r2SCAN predicts that InAl$_{2}$PAs$_{2}$ (space group Imm2) has a unit cell volume of 284.7 Å³, a number of atoms in the cell of 12 and a volume per atom of 23.72 Å³.